Simulation summary

Formula, Space group, Method, Result
Ba2CaSrTe4, P2/m, DFT (r2SCAN), cell volume (8 atoms) 315.7 Å³
eskolaite (Cr2O3), -, vdW-DF3-opt2, unit cell volume (hexagonal axes) 284.7 Å³; number of formula units Z 6
BrMoS, F-43m, DFT (r2SCAN), volume of the unit cell (Z = 16) 1008 Å³
double perovskite Ba2MoO6Zn, -, DFT (r2SCAN), unit-cell volume 533.6 Å³; number of formula units Z 4; volume per atom 13.34 Å³
Dy6Ni16Al7, Fm-3m, DFT (r2SCAN), volume of the conventional unit cell (Z = 4) 1704 Å³; volume per atom 14.69 Å³
VGeP, P4/nmm, DFT (PBEsol), unit cell volume (6 atoms) 83.24 Å³
AlB4Mg, P6/mmm, DFT (r2SCAN), volume of the conventional unit cell 53.28 Å³; number of atoms in the cell 6; volume per atom 8.880 Å³
BaSrZr2O6, P4/mmm, DFT (PBEsol), conventional cell volume (10 atoms) 143.7 Å³
CoKO4Ti, Pma2, r2SCAN+rVV10, conventional cell volume 357.6 Å³; number of atoms in the cell 28
BaBe2N2, P4/mbm, r2SCAN+rVV10, unit cell volume (Z = 2) 133.5 Å³
CsRb3Se2, Pmc21, r2SCAN+rVV10, unit cell volume 467.2 Å³; number of atoms in the cell 12
PtS4Sn, P2/m, PBE+D3(BJ), unit cell volume 120.2 Å³; number of formula units Z 1
YNaGe2S4, P2/m, PET-MAD-S 1.6 (machine-learned potential), volume of the unit cell 170.4 Å³; number of atoms in the cell 8
Cs2CuRuCl6, P-3m1, r2SCAN+rVV10, unit cell volume 256.8 Å³; number of formula units Z 1; volume per atom 25.68 Å³
Ca2Ir2GaAl, C2/c, DFT (PBEsol), volume of the conventional unit cell 477.0 Å³; number of formula units Z 4; volume per atom 19.88 Å³
HfO8Ti3, P-4m2, DFT (PBE), unit-cell volume 124.4 Å³; number of formula units Z 1; volume per atom 10.37 Å³
MoP2, C2/m, SevenNet-0 (machine-learned potential), unit cell volume (Z = 4) 176.2 Å³; volume per atom 14.69 Å³
AuS2Tl, Pmmm, r2SCAN+rVV10, volume of the conventional unit cell 97.96 Å³; number of atoms in the cell 4
Al3Ga2N3P2, R3m, DFT (PBEsol), "conventional cell volume (hexagonal axes, 30 atoms) 424.0 Å³"
Ru2Ta3, R-3m, MACE-MPA-0 (machine-learned potential), "unit cell volume (hexagonal axes, 15 atoms) 251.3 Å³"
Pt3Zn5Sn2, P63/mmc, DFT (r2SCAN), volume of the unit cell (20 atoms) 338.4 Å³
FeScV, Imma, DFT (r2SCAN), volume of the conventional unit cell (12 atoms) 190.4 Å³
BeSe2Zn, P-4m2, DFT (PBEsol), unit-cell volume (Z = 1) 77.92 Å³
CoNiPtCu4, C2/c, DFT (PBEsol), cell volume V 327.4 Å³; number of atoms in the cell 28